DFT results

LuMoO4 in C2/c; r2SCAN+rVV10; volume per atom: 12 Å³ per atom
Ga3Al2N2P3 in I-4m2; PET-MAD-S 1.6 (machine-learned potential); volume per atom: 16 Å³ per atom